Calculated properties

Ca5P8 [C2/m] by hybrid DFT (HSE06) -> calculated band gap 1.88 eV
MgAl2SiN4 [I-42m] by hybrid DFT (HSE06) -> magnetization M 0.00 μB per atom